Calculated properties

With r2SCAN, we obtain for orthorhombic BCo [Pnma] (wavelength: 633, thickness: 10) an optical reflectance for 633 nm light of 61 %, a −ε1/ε2 at 633 nm of 0.08, a L* value of 81, a CIELAB red–green component of -1, a yellowness (b*) of 8 and a chroma √(a*² + b*²) of 8.